Calculated properties

Calculations on monoclinic Cd4 Mg2 Se1 Te5 (Cm, No. 8) with MACE-MPA-0+D3(BJ) (machine-learned potential) yield a unit cell volume (Z = 2) of 801.1 Å³.
Calculations on WCoPt (Imm2) with DFT-r2SCAN yield a unit cell volume (Z = 2) of 81.84 Å³.
Calculations on orthorhombic Cu2 Ti1 V1 (Pmm2, No. 25) with optB86b-vdW yield a unit cell volume (4 atoms) of 52.89 Å³.
With DFT-r2SCAN, we obtain for monoclinic C2 Cr1 Sc2 (C2/m, No. 12) a unit cell volume of 267.4 Å³ and a number of formula units Z of 4.